Computed values

Within r2SCAN, Ag₂Au₇Zn₂ (P1̄) is found to have a field gradient Vzz (Ag) of -3.57 ×10²¹ V/m², a field gradient's asymmetry (Ag) of 0.91, a field gradient Vzz (Zn) of 4.72 ×10²¹ V/m², a field gradient's asymmetry (Zn) of 0.92, a quadrupole coupling size (Zn) of 13.9 MHz and a highest NQR line (Zn) of 3.73 MHz.
Sc₆CuGa₅ (Cmmm) was studied in r2SCAN, where its permittivity at 633 nm (ε1) equals 1.2 and its permittivity at 633 nm (ε2) equals 26.
Within PET-OMat-S (machine-learned potential), CaNi2Ga (P63/mmc) is found to have a lowest optical phonon at the zone centre (negative if imaginary) of 42.67 cm⁻¹.
Within r2SCAN, LiGe₃SbTe₅ (Cm) (temperature: 300) is found to have a lattice thermal conductivity in its best direction at 300 K by the Boltzmann equation in r2SCAN of 1.01 W/(m K), a mean lattice thermal conductivity with one isotope of each element at 300 K by the Boltzmann equation in r2SCAN of 0.74 W/(m K), a share of the heat-carrying phonons' scattering that is by four-phonon collisions at 300 K by the Boltzmann equation in r2SCAN of 16.5 %, a free path beyond which half of the heat is carried at 300 K by the Boltzmann equation in r2SCAN of 7.9 nm, a lattice thermal conductivity along a at 300 K by the Boltzmann equation in r2SCAN of 0.43 W/(m K) and a lattice thermal conductivity along b at 300 K by the Boltzmann equation in r2SCAN of 1.01 W/(m K).
Within r2SCAN+rVV10, Cs₂Li₂PuTe₄ (C2/m) is found to have an energy above hull of 6 meV/atom, a cohesive energy of 3.34 eV/atom, a density of 5.40 g/cm³ and a formation energy with spin-orbit coupling of -1.283 eV/atom.
Zr₃InN (P1̄) was studied in r2SCAN, where its mean Bader basin volume (Zr) equals 17.7 Å³, its mean Bader basin volume (In) equals 27.8 Å³ and its mean Bader basin volume (N) equals 12.3 Å³.
Within r2SCAN, Th₃Hg₂C (Pmmn) is found to have an energy of formation of -0.4 eV/atom.
Within PET-OMAD-S+D3(BJ) (machine-learned potential), NOClF₄ (I4cm) (at a pressure of 3 GPa) is found to have a lowest optical phonon at the zone centre (negative if imaginary) of 74.61 cm⁻¹.
K2GeTeO6 (R3) was studied in r2SCAN shifted to the HSE06 gap, where its refractive index at long wavelengths equals 1.74, its electronic permittivity equals 3.04, its refractive index at 589 nm equals 1.77, its birefringence at long wavelengths equals 0.039, its birefringence at 589 nm equals 0.043 and its Abbe number equals 46.
C₈H₁₈Cu₃N₁₂O₆S₂ (P1̄) was studied in r2SCAN+rVV10, where its shear modulus equals 6.9 GPa, its Young's modulus equals 17.7 GPa, its Poisson ratio equals 0.29, its density equals 1.99 g/cm³, its hydrostatic bulk modulus equals 13.2 GPa and its universal anisotropy index equals 2.8.
P-3m1 Ni2In3(10-10) on Pnma Ni3B(010) was studied in r2SCAN+rVV10, where its work of separation equals 4.28 J/m², its shortest distance across equals 2.31 Å and its contact potential equals -0.05 eV.
Ca₃PbSe₄ (Pmmm) was studied in r2SCAN, where its density equals 4.92 g/cm³, its energy above competing phases equals 15 meV/atom and its cohesive energy equals 4.29 eV/atom.
Within r2SCAN+rVV10, Y4SbTe2S (P2/m) is found to have a quadrupole coupling size (S) of 1.59 MHz and a highest NQR line (S) of 0.821 MHz.
Within r2SCAN+U, GdMnTeO6 (C2/c) is found to have an other spins edge below the valence band top of 1.62 eV and an other spins edge above the conduction band bottom of 1.10 eV.
Within r2SCAN, LaMg₃Zn (P2₁/m) is found to have an interband ε2 (0.5 eV) of 105, an interband ε2 (0.75 eV) of 72, an interband ε2 (1 eV) of 50, an interband ε2 (1.25 eV) of 35, an interband ε2 (1.5 eV) of 29 and an interband ε2 (2 eV) of 20.
Within r2SCAN, CaLaAgSi₃ (Fmmm) is found to have a quadrupole coupling size (La) of 9.09 MHz, a highest NQR line (La) of 1.88 MHz, a field gradient Vzz (Ag) of 12.6 ×10²¹ V/m² and a field gradient's asymmetry (Ag) of 0.15.